Calculated properties

Q: What does r2SCAN give for Sc₄Ag (C2/m)?
A: The number of electrons in occupied 3d states per Sc atom is 1.9, the occupied Sc 3d band center relative to the Fermi level is -0.92 eV, the number of electrons in occupied 4d states per Ag atom is 9.7 and the occupied Ag 4d band center relative to the Fermi level is -5.45 eV.

Q: What does r2SCAN give for La₂Pt₃ (Fdd2)?
A: The D(E_F) is 0.44 per eV per atom.

Q: What does r2SCAN give for YFeGa₅ (P4/mmm)?
A: The magnetic moment per atom is 0.0 Bohr magnetons per atom.

Q: What does r2SCAN give for LaPdScSe₃ (P2₁/m)?
A: The modulus of elasticity in shear is 26.5 GPa, the Young's modulus is 70.6 GPa, the transverse contraction ratio is 0.33, the density is 6.43 g/cm^3, the bulk modulus of elasticity is 69.5 GPa and the universal anisotropy index A^U is 2.1.